Formula & Symmetry & Theory & Result \\
\hline
Al$_{4}$CoPtRh$_{2}$ & R$\bar{3}$m, No. 166 & DFT-r2SCAN & unit-cell volume (hexagonal axes) 316.5 Å³; number of formula units Z 3; volume per atom 13.19 Å³ \\
AlCu$_{2}$W & P4/mmm, No. 123 & DFT-r2SCAN & conventional cell volume 52.35 Å³; number of atoms in the cell 4 \\
Cs4HFI2 & Cmmm & BLYP & unit-cell volume 706.4 Å³; number of formula units Z 2 \\
NaO$_{8}$V$_{4}$ & P2$_{1}$/c, No. 14 & r²SCAN+U & unit-cell volume (Z = 4) 552.2 Å³; volume per atom 10.62 Å³ \\
Hg$_{3}$MgSe$_{2}$Te$_{2}$ & P3m1, No. 156 & DFT-PBEsol & unit cell volume (16 atoms) 500.7 Å³ \\
VPtSi & F-43m & DFT-PBE & unit cell volume 197.0 Å³; number of atoms in the cell 12 \\
Co$_{2}$F$_{3}$O & P$\bar{3}$m1, No. 164 & r²SCAN+rVV10 & volume of the unit cell 135.7 Å³; number of formula units Z 2; volume per atom 11.31 Å³ \\
Cd$_{2}$SSe & P3m1, No. 156 & Stillinger-Weber (force field) & unit-cell volume 104.9 Å³; number of formula units Z 1 \\
BiCo$_{2}$O$_{6}$ & P$\bar{3}$1m, No. 162 & DFT-r2SCAN & unit-cell volume 94.74 Å³; number of formula units Z 1; volume per atom 10.53 Å³ \\
O$_{5}$STi & Pnma, No. 62 & DFT-r2SCAN & unit cell volume 383.3 Å³; number of atoms in the cell 28 \\
O$_{6}$SnSrTi$_{2}$ & P4/mmm, No. 123 & DFT-PBE & cell volume V 123.5 Å³; number of atoms in the cell 10 \\
cubic CaNbO$_{3}$ & - & DFT-PBEsol & cell volume V 63.14 Å³; number of atoms in the cell 5 \\
BiNi$_{6}$Sb & Cmmm, No. 65 & DFT-r2SCAN & unit cell volume 208.8 Å³; number of formula units Z 2; volume per atom 13.05 Å³ \\
K2NaPuCl6 & P21/c & r²SCAN+rVV10 & unit cell volume 565.0 Å³; number of atoms in the cell 20 \\
Au$_{2}$CZr$_{2}$ & R$\bar{3}$m, No. 166 & vdW-DF3-opt2 & volume of the conventional unit cell (hexagonal axes, 15 atoms) 258.7 Å³; volume per atom 17.25 Å³ \\
Br$_{2}$Cr & P4$_{2}$/mnm, No. 136 & r²SCAN+rVV10 & unit cell volume 161.9 Å³; number of formula units Z 2 \\
HfSe2 & Pca21 & MACE-MPA-0+D3(BJ) (machine-learned potential) & cell volume V 264.1 Å³; number of formula units Z 4; volume per atom 22.01 Å³ \\
Cu3Co2PtNi2 & Fmmm & DFT-PBEsol & conventional cell volume 366.6 Å³; number of formula units Z 4 \\
Al3BP3N & Pmm2 & DFT-PBEsol & cell volume 247.3 Å³; number of atoms in the cell 16 \\
InS & P6$_{3}$mc, No. 186 & DFT-r2SCAN & conventional cell volume 110.6 Å³; number of formula units Z 2 \\
KHI2 & R-3m & BEEF-vdW & unit-cell volume (hexagonal axes) 572.4 Å³; number of atoms in the cell 12 \\
CdIn$_{4}$Sb$_{4}$Se & R3m, No. 160 & r²SCAN+rVV10 & unit cell volume (hexagonal axes) 1006 Å³; number of atoms in the cell 30 \\
Hf2CoNi3Si4 & C222 & SevenNet-0 (machine-learned potential) & volume of the conventional unit cell 271.3 Å³; number of atoms in the cell 20 \\
NiAs-type NiTe & P63/mmc & DFT-r2SCAN & unit cell volume (Z = 2) 73.03 Å³ \\
F$_{5}$KNaY & C2/c, No. 15 & DFT-r2SCAN & cell volume 588.8 Å³; number of formula units Z 4 \\
F$_{4}$H$_{2}$Mn & Fdd2, No. 43 & r²SCAN+U & volume of the unit cell 620.5 Å³; number of formula units Z 8 \\
BrSY & Pmmn, No. 59 & rev-vdW-DF2 & unit-cell volume 176.2 Å³; number of formula units Z 2 \\
BiO$_{4}$V & Cmmm, No. 65 & DFT-r2SCAN & volume of the conventional unit cell (12 atoms) 153.4 Å³; volume per atom 12.78 Å³ \\
CuNi$_{2}$Zn & P4/mmm, No. 123 & DFT-r2SCAN & unit cell volume (4 atoms) 44.84 Å³; volume per atom 11.21 Å³ \\
CaN$_{5}$Zr$_{4}$ & I4/m, No. 87 & DFT-PBEsol & unit cell volume (Z = 2) 241.5 Å³; volume per atom 12.07 Å³ \\
Na2GeBrCl3 & Amm2 & DFT (LDA) & cell volume 327.9 Å³; number of atoms in the cell 14 \\
NbSe$_{6}$Sn$_{3}$Ta$_{2}$ & P6$_{3}$, No. 173 & r²SCAN+rVV10 & volume of the unit cell 552.5 Å³; number of formula units Z 2 \\